DFT results

## RuRh$_3$Al$_4$ (P4/mmm, No. 123), lattice fixed to that of RuCo$_3$Al$_4$
HSE06 hybrid DFT results
computed VBM–CBM gap: 0.00 eV

## ZrRuIrSn (I$\bar{4}$m2, No. 119)
r2SCAN meta-GGA results
electric field gradient V$_{zz}$ at Sn: 3.19 ×10²¹ V/m²
asymmetry parameter η of the Sn EFG tensor: 0.00